Computed values

## V (Pm-3n)
CHGNet 0.3.0 (machine-learned potential) results
unit cell volume (8 atoms): 107.9 Å³

## CuNiSb (F-43m, cubic)
r²SCAN results
unit cell volume (Z = 4): 193.0 Å³